Simulation summary

AgIr2Sn2 in P-3m1
functional: DFT (PBEsol)
lowest ω_opt(Γ) (< 0 if imaginary): 72.59 cm⁻¹
basal-plane resistivity due to electron-phonon scattering at 300 K: 12.45 μΩ·cm
c-axis electron-phonon resistivity at 300 K: 28.73 μΩ·cm
λ: 0.459
mean free path of electrons at 300 K: 7.942 nm

β-cristobalite SiO2 in I-42d, +1.5% biaxial strain in the (110) plane
functional: hybrid DFT (HSE06)
lowest ω_opt(Γ) (< 0 if imaginary): 110.3 cm⁻¹

LaAgZn2 in R3m
functional: MACE-MPA-0 (machine-learned potential)
lowest ω_opt(Γ) (< 0 if imaginary): 47.26 cm⁻¹

SbGa3N3As in P3m1
functional: DFT (r2SCAN)
lowest ω_opt(Γ) (< 0 if imaginary): 15.99 cm⁻¹

Na2TlNbO4 in I-42m, (001) in-plane biaxial strain of -3%, no out-of-plane cell relaxation
functional: GAM
lowest ω_opt(Γ) (< 0 if imaginary): 61.80 cm⁻¹
ε∞ (isotropic average): 3.655
orientationally averaged refractive index in the long-wavelength limit: 1.912
optical anisotropy Δn (ne − no): -0.091

Sc2Ge2Te7 in C2/m
functional: DFT (PBEsol)
lowest ω_opt(Γ) (< 0 if imaginary): -87.68 cm⁻¹

Fe4Ag5 in I4/mmm
functional: MACE-MPA-0 (machine-learned potential)
lowest ω_opt(Γ) (< 0 if imaginary): 57.06 cm⁻¹

Ca2PtPd in P4/mmm
functional: PET-OMat-S (machine-learned potential)
lowest ω_opt(Γ) (< 0 if imaginary): 66.07 cm⁻¹